| crystal | space group | method | result |
|---|---|---|---|
| Cd₅SnSe₃TeS₂ | Cm | DFT-PBEsol | volume 22.7 Å³/atom |
| ordered Ba₀.₅Sr₀.₅Au | P4/mmm | DFT-r2SCAN | resistivity times mean free path along worst axis 14.6 ×10⁻¹⁶ Ω m² |